MnAl(AsO4)2 (C2) by HSE06 => unit-cell volume 373.7 Å³, number of atoms in the cell 24
Pb2BiAsS6 (C2/m) by PET-OMat-S (machine-learned potential) => volume of the conventional unit cell 500.9 Å³, number of atoms in the cell 20